* Bi4Si3O12 (I-43d), Ag substituting for Si, 1 in 6: Hartree-Fock net spin moment of the cell 3 μB, largest spin moment on one atom 0.759 μB
* cubic intermetallic YbNi$_{2}$ (No. 227): r2SCAN meta-GGA field gradient Vzz (Yb) 0.00 ×10²¹ V/m², field gradient Vzz (Ni) -2.39 ×10²¹ V/m², field gradient's asymmetry (Ni) 0.00, quadrupole coupling size (Ni) 9.36 MHz, highest NQR line (Ni) 4.68 MHz
* cubic Mg$_{3}$CdSe$_{4}$ (magnesium cadmium selenide) (No. 215): r²SCAN+U, scaled to measurement energy of Mn²⁺'s emission from r2SCAN+U 2.31 eV
* monoclinic intermetallic PdAu$_{2}$Bi$_{2}$ (No. 12): r2SCAN meta-GGA nearest neighbours (Pd–Au) 2.78 Å, nearest neighbours (Pd–Bi) 2.85 Å
* hexagonal Zr$_{5}$In$_{3}$Se (zirconium indium selenide) (No. 193): r2SCAN meta-GGA colour CIELAB (L*) 75, colour CIELAB (a*) 0.00, colour CIELAB (b*) 2, colour CIELAB (C*) 2
* A15 Mo$_{3}$Pt(110) (No. 223), terminated by half a layer of Mo, with Mo and Pt beneath: r2SCAN meta-GGA outer atoms move out from slab middle (Mo) -0.31 Å
* BaSrAuAs (F-43m): r²SCAN+rVV10 mean phonon frequency (Ba) 86 cm-1, mean phonon frequency (Sr) 94 cm-1, mean phonon frequency (Au) 47 cm-1, mean phonon frequency (As) 111 cm-1
* KAg3HfSe4 (P-43m): r2SCAN meta-GGA lowest optical phonon at the zone centre (negative if imaginary) 34.54 cm⁻¹, mean electronic relative permittivity 4.760, long-wavelength refractive index (mean over directions) 2.182, birefringence (extraordinary less ordinary index) 0.000